- rhombohedral sodium niobate in R3c: DFT (r2SCAN) energy above the hull (EAH) 0.0 meV per atom, atomization energy per atom 5.95 eV atom⁻¹, density ρ 4.55 g/cc; vs measured: NaNbO3 (Pbcm): density 4.57 g/cm³ (theoretical (X-ray) density)